Computed values

Compound, Space group, Functional, Result
Si5C4Ge, "I-4m2, No. 119", DFT-PBEsol, cell volume V (20 atoms) 238.1 Å³; volume per atom 11.90 Å³
trigonal Te, -, r2SCAN+rVV10, cell volume V 103.1 Å³; number of atoms in the cell 3
C3H4Cl2N4O4, Cc, r2SCAN+rVV10, cell volume V 793.6 Å³; number of formula units Z 4; volume per atom 11.67 Å³
Y3Ru2Zn4, "C2/m, No. 12", hybrid DFT (HSE06), cell volume V (18 atoms) 353.4 Å³
Mg2GeSiN4, "I-4, No. 82", MACE-MPA-0 (machine-learned potential), cell volume V 183.4 Å³; number of atoms in the cell 16
Zn2InSb2, "Fmm2, No. 42", r2SCAN+SOC, cell volume V 1029 Å³; number of formula units Z 8; volume per atom 25.72 Å³
BaSb2B2O7, "R32, No. 155", AM05, "cell volume V (hexagonal axes, 36 atoms) 497.8 Å³; volume per atom 13.83 Å³"
monoclinic BaBiO3, "C2/m, No. 12", DFT (r2SCAN), cell volume V 332.0 Å³; number of atoms in the cell 20
BiInO3, "Pnma, No. 62", DFT (r2SCAN), cell volume V (20 atoms) 274.8 Å³
PbSc2GeO6, "R3, No. 146", MACE-MPA-0 (machine-learned potential), "cell volume V (hexagonal axes, 30 atoms) 381.1 Å³"
sulvanite Cu3NbS4, P-43m, revTPSS, cell volume V 162.4 Å³; number of formula units Z 1
PtCu3Al4, Im-3m, hybrid DFT (HSE06), cell volume V (Z = 2) 216.0 Å³
Cs3BaCe2S6, "C2/m, No. 12", r2SCAN+rVV10, cell volume V 775.2 Å³; number of atoms in the cell 24
Sc2PtAg, "P4/mmm, No. 123", TM, cell volume V 74.06 Å³; number of formula units Z 1; volume per atom 18.51 Å³
SrCaTi2O6, Cmcm, r2SCAN+rVV10, cell volume V (40 atoms) 458.8 Å³
RbKAu2S2, "Amm2, No. 38", DFT (LDA), cell volume V (12 atoms) 312.4 Å³
La3MgO, Cmmm, r2SCAN+rVV10, cell volume V (20 atoms) 539.2 Å³; volume per atom 26.96 Å³
Y2MnPt3Si4, "P-4m2, No. 115", hybrid DFT (HSE06), cell volume V (10 atoms) 165.5 Å³
NaCu3Ti4O12, Cmmm, DFT (r2SCAN), cell volume V 419.6 Å³; number of formula units Z 2
MnCuTe2, "P-3m1, No. 164", RPBE, cell volume V (4 atoms) 95.16 Å³
RbKMnF4, I4mm, CHGNet 0.3.0+D3(BJ) (machine-learned potential), cell volume V 244.2 Å³; number of atoms in the cell 14; volume per atom 17.44 Å³
orthorhombic perovskite YGaO3, -, MACE-MPA-0+D3(BJ) (machine-learned potential), cell volume V (20 atoms) 223.4 Å³
face-centered cubic Pb, -, DFT (LDA), cell volume V (4 atoms) 115.9 Å³; volume per atom 28.99 Å³
AuInAg2, "P4mm, No. 99", DFT-PBEsol, cell volume V (4 atoms) 72.76 Å³
ZrSi, "Cmmm, No. 65", optB88-vdW, cell volume V (4 atoms) 74.41 Å³; volume per atom 18.60 Å³
AlB2-type NbB2, P6/mmm, hybrid DFT (HSE06), cell volume V (Z = 1) 27.33 Å³; volume per atom 9.109 Å³
zinc-blende InSb, "F-43m, No. 216", DFT (r2SCAN), cell volume V (Z = 4) 282.0 Å³
ZnRhF6, R-3, DFT (r2SCAN), "cell volume V (hexagonal axes, 24 atoms) 293.3 Å³; volume per atom 12.22 Å³"
Sr2YBiO6, "C2/m, No. 12", DFT (r2SCAN), cell volume V (20 atoms) 298.4 Å³; volume per atom 14.92 Å³
NaLiTi4O8, "F-43m, No. 216", DFT-PBE, cell volume V (56 atoms) 633.8 Å³
Nb2TaMo3, "P2/m, No. 10", SevenNet-0 (machine-learned potential), cell volume V 101.9 Å³; number of formula units Z 1; volume per atom 16.99 Å³
CaTa2Pb2, "P4/nmm, No. 129", DFT-PBEsol, cell volume V (Z = 2) 244.7 Å³